First-principles data

compound; symmetry; functional; electrons outside the atoms per formula unit
Sc5Zr3; Pmm2; r2SCAN meta-GGA; 0.47
Ba21O5Si2; Fd-3m; r2SCAN meta-GGA; 2.37
GaOSc3; C2/m; r2SCAN meta-GGA; 0.23
Hf3ScZr2; P-62m; r2SCAN meta-GGA; 0.02
Y6CN2; C2/m; r2SCAN+rVV10; 0.13
Ag2PSr8; C2/m; r2SCAN+rVV10; 0.35
YMg2Co; P-1; r2SCAN meta-GGA; 0.11
La6SnS4; Cmcm; r2SCAN+rVV10; 0.02
La3Y2Bi3; P63/mcm; r2SCAN+rVV10; 0.24
Cu2NY6; P2_1/c; r2SCAN meta-GGA; 0.58
N4Sc5; R-3m; r2SCAN meta-GGA; 0.67
Ba7Se5Te; Cmcm; r2SCAN+rVV10; 0.23
Y5Ni2Au; I4/mcm; r2SCAN meta-GGA; 0.05
InOSc3; Cm; r2SCAN meta-GGA; 0.12
Np4O11Sc4; Pm; r2SCAN+U; 0.28
Ca9Fe2N8; C2/m; r2SCAN meta-GGA; 0.52